Simulation summary

r²SCAN predicts that ScAuO$_{2}$ (R$\bar{3}$m, No. 166) has a field gradient Vzz (Sc) of 4.51 ×10²¹ V/m², a field gradient's asymmetry (Sc) of 0.00, a quadrupole coupling size (Sc) of 24.0 MHz, a highest NQR line (Sc) of 5.14 MHz, a field gradient Vzz (O) of 7.57 ×10²¹ V/m² and a field gradient's asymmetry (O) of 0.00.
r²SCAN predicts that Y5Ga2Ge (I4/mcm) has a field gradient Vzz (Ga) of 5.03 ×10²¹ V/m², a field gradient's asymmetry (Ga) of 0.82, a quadrupole coupling size (Ga) of 20.8 MHz, a highest NQR line (Ga) of 11.5 MHz, a field gradient Vzz (Ge) of 2.43 ×10²¹ V/m² and a field gradient's asymmetry (Ge) of 0.00.
r²SCAN predicts that TaFeGa (Imma) has a field gradient Vzz (Ga) of 6.09 ×10²¹ V/m², a field gradient's asymmetry (Ga) of 0.47, a quadrupole coupling size (Ga) of 25.2 MHz and a highest NQR line (Ga) of 13.0 MHz.
r²SCAN gives IrRhO$_{4}$ (I4$_{1}$md, No. 109) a field gradient Vzz (Rh) of 3.76 ×10²¹ V/m² and a field gradient's asymmetry (Rh) of 0.42.
r2SCAN+U gives Ca3CoScO6 (R-3c) a field gradient Vzz (O) of 6.00 ×10²¹ V/m², a field gradient's asymmetry (O) of 0.22, a quadrupole coupling size (O) of 3.72 MHz and a highest NQR line (O) of 1.10 MHz.
r2SCAN+rVV10 gives Y$_{8}$Ge$_{3}$TeSe$_{4}$ (R$\bar{3}$m, No. 166) a field gradient Vzz (Ge) of -1.00 ×10²¹ V/m², a field gradient's asymmetry (Ge) of 0.47, a quadrupole coupling size (Ge) of 4.76 MHz, a highest NQR line (Ge) of 0.778 MHz, a field gradient Vzz (Te) of 2.74 ×10²¹ V/m² and a field gradient's asymmetry (Te) of 0.00.
r²SCAN predicts that Cs6Au5Br (C2/m) has a field gradient Vzz (Br) of -0.022 ×10²¹ V/m², a field gradient's asymmetry (Br) of 0.29, a quadrupole coupling size (Br) of 0.165 MHz and a highest NQR line (Br) of 0.083 MHz.
r²SCAN predicts that K3Mo4O13F·3H2O (P-1) has a field gradient Vzz (F) of 9.01 ×10²¹ V/m² and a field gradient's asymmetry (F) of 0.22.